DFT results

## ε-silver vanadium oxide
HSE06 with spin–orbit coupling results
undoped Seebeck coefficient (best conducting, 900 K): -687 μV/K
undoped Seebeck coefficient (second, 900 K): 970 μV/K
undoped Seebeck coefficient (third, 900 K): -762 μV/K

## ordered Cd0.8Zn0.2O [I4, no. 79]
HSE06 with spin–orbit coupling results
undoped Seebeck coefficient (600 K): -602 μV/K
undoped Seebeck coefficient (900 K): -376 μV/K

## TbS2 [P21/c]
HSE06 hybrid DFT results
undoped Seebeck coefficient (600 K): 74 μV/K
undoped Seebeck coefficient (900 K): 69 μV/K

## BaSiTe3 [P-1, no. 2]
r2SCAN with spin–orbit coupling results
remark: The undoped crystal's own electrons and holes change the coefficient by 10 μV/K or more up to 10¹⁸ per cm³ at 900 K, and the second set's often at heavier doping and lower temperature too. Those values hang on the gap, and on giving electrons and holes the same relaxation time. r2SCAN usually makes a gap too narrow. HSE06 gives these bands a gap of 1.43 eV
undoped Seebeck coefficient (600 K): 95 μV/K
undoped Seebeck coefficient (900 K): -30 μV/K

## tin triphosphide [R-3m, no. 166]
r2SCAN with spin–orbit coupling results
remark: The undoped crystal's own electrons and holes change the coefficient by 10 μV/K or more up to 10²¹ per cm³ at 300 K, up to 10²¹ at 600 K and up to 10²¹ at 900 K, and the second set's often at heavier doping and lower temperature too. Those values hang on the overlap, and on giving electrons and holes the same relaxation time. r2SCAN can close a real gap. HSE06 gives these bands no gap
undoped Seebeck coefficient (300 K): 3 μV/K
undoped Seebeck coefficient (600 K): 6 μV/K
undoped Seebeck coefficient (900 K): 9 μV/K

## La2H5 [I41/amd]
r2SCAN with spin–orbit coupling results
remark: The undoped crystal's own electrons and holes change the coefficient by 10 μV/K or more up to 10²¹ per cm³ at 300 K, up to 10²¹ at 600 K and up to 10²¹ at 900 K, and the second set's often at heavier doping and lower temperature too. Those values, of which some even have their sign reversed, hang on the overlap, and on giving electrons and holes the same relaxation time. r2SCAN can close a real gap. HSE06 gives these bands no gap
undoped Seebeck coefficient (a, 300 K): -6 μV/K
undoped Seebeck coefficient (a, 600 K): -12 μV/K
undoped Seebeck coefficient (a, 900 K): -14 μV/K
undoped Seebeck coefficient (c, 300 K): -6 μV/K
undoped Seebeck coefficient (c, 600 K): -12 μV/K
undoped Seebeck coefficient (c, 900 K): -16 μV/K

## TbIr3B2 [P6/mmm, no. 191]
r2SCAN with spin–orbit coupling results
remark: The undoped crystal's own electrons and holes change the coefficient by 10 μV/K or more up to 10²¹ per cm³ at 300 K, up to 10²¹ at 600 K and up to 10²¹ at 900 K, and the second set's often at heavier doping and lower temperature too. Those values, of which some even have their sign reversed, hang on the overlap, and on giving electrons and holes the same relaxation time. r2SCAN can close a real gap. In the DFT code and without spin-orbit coupling, HSE06 gives these bands no gap
undoped Seebeck coefficient (300 K): -11 μV/K
undoped Seebeck coefficient (600 K): -21 μV/K
undoped Seebeck coefficient (900 K): -28 μV/K

## Ba2SrCaSb2O [Immm, no. 71]
r2SCAN with spin–orbit coupling results
remark: The undoped crystal's own electrons and holes change the coefficient by 10 μV/K or more up to 10¹⁹ per cm³ at 900 K, and the second set's often at heavier doping and lower temperature too. Those values hang on the gap, and on giving electrons and holes the same relaxation time. r2SCAN usually makes a gap too narrow. HSE06 gives these bands a gap of 0.76 eV
undoped Seebeck coefficient (a, 300 K): 111 μV/K
undoped Seebeck coefficient (a, 600 K): 77 μV/K
undoped Seebeck coefficient (a, 900 K): 48 μV/K
undoped Seebeck coefficient (b, 300 K): -236 μV/K
undoped Seebeck coefficient (b, 600 K): -157 μV/K
undoped Seebeck coefficient (b, 900 K): -134 μV/K